{"compound": "monoclinic ScRhCl₆", "space_group": "C2", "method": "r2SCAN+rVV10", "Sc 3d electron count per atom (filled states)": 1.5, "Rh 4d electron count per atom (filled states)": 7.6, "mean energy of the filled rhodium 4d states measured from the valence band edge [eV]": -2.09, "Cl 3p electron count per atom (filled states)": 5.3, "mean energy of the filled chlorine 3p states measured from the valence band edge [eV]": -2.67}
{"compound": "monoclinic NaZnF₄", "space_group": "P2₁/c", "method": "DFT-r2SCAN", "volume [Å3/atom]": 12.6}
{"compound": "cubic LuB₁₂", "space_group": "Fm3̄m", "method": "DFT-r2SCAN", "volume [Å3/atom]": 7.9}
{"compound": "C14H8Cu2N6O", "space_group": "C2/c", "method": "r2SCAN+rVV10", "hull distance [meV per atom]": 292, "energy of cohesion [eV per atom]": 5.30, "mass density [g/cm^3]": 2.04}
{"compound": "monoclinic Ba₃Sr₆Ca₂", "space_group": "C2/m", "method": "DFT-r2SCAN", "distance between the nearest strontium and calcium atoms [Å]": 4.07, "shortest Ba–Ba distance [Å]": 4.09, "shortest Sr–Sr distance [Å]": 4.09}
{"compound": "C15 NpIr₂", "method": "DFT-r2SCAN", "principal EFG component V_zz at the Np site [×10²¹ V/m²]": 0.00}
{"compound": "cubic Pd₆AuBi", "space_group": "Fm3̄m", "method": "DFT-r2SCAN", "L*": 81, "a* value": 3, "b* value": 2, "chroma C*": 3}
{"compound": "Mn2Ge2O7", "space_group": "C2/m", "method": "r2SCAN+U shifted to the HSE06 gap", "calculated onset–gap separation (E_onset − E_gap) [eV]": 0.16, "direct absorption onset at α = 10 μm⁻¹ [eV]": 2.04, "theoretical maximum power conversion efficiency of a 0.5 μm thick solar cell from direct absorption [%]": 20.2}
{"compound": "Pt(111)/ScPd₃(111)", "method": "r2SCAN+rVV10", "separation work [J/m2]": 4.26, "minimum atom–atom distance between film and substrate [Å]": 2.77, "Φ(Pt) − Φ(ScPd₃) [eV]": 1.32}
{"compound": "Y2ScTe", "space_group": "Amm2", "method": "r2SCAN+rVV10", "wavelength at the reflectance minimum [nm]": 420, "minimum reflectance of the dip [%]": 35}
{"compound": "rhombohedral ordered In₀.₅Al₀.₅As", "space_group": "R3m", "system": "As on the In site", "method": "r2SCAN+rVV10 with HSE06 band edges", "emission FWHM at 300 K for electron capture in charge state +1 [eV]": 0.26}
{"compound": "cubic Hf₃NiAl₂C", "space_group": "Fd3̄m", "method": "DFT-r2SCAN", "formation energy per atom [eV per atom]": -0.77}
{"compound": "TaPt6Ag", "space_group": "P4/mmm", "method": "DFT-r2SCAN", "principal EFG component V_zz at the Ta site [×10²¹ V/m²]": -4.10, "EFG asymmetry (Ta)": 0.00, "magnitude of e²qQ/h at the Ta site [MHz]": 314, "highest NQR transition frequency for Ta [MHz]": 67.3, "principal EFG component V_zz at the Ag site [×10²¹ V/m²]": 3.20, "EFG asymmetry (Ag)": 0.00}
{"compound": "rhombohedral Mg₂Rh₃In₂", "space_group": "R3̄m", "method": "DFT-r2SCAN", "C_abs/V of a small sphere in water (400–700 nm) [μm²/μm³]": 26, "C_abs/V of a small sphere in water (700–1350 nm) [μm²/μm³]": 6.0}
{"compound": "triclinic C₁₇H₁₈O₃", "space_group": "P1̄", "method": "r2SCAN+rVV10", "hull distance [meV per atom]": 187, "energy of cohesion [eV per atom]": 4.95, "mass density [g/cm^3]": 1.33}
{"compound": "BaTiTe3", "space_group": "P63/mmc", "method": "r2SCAN+rVV10", "L*": 63, "a* value": 2, "b* value": -2, "chroma C*": 3}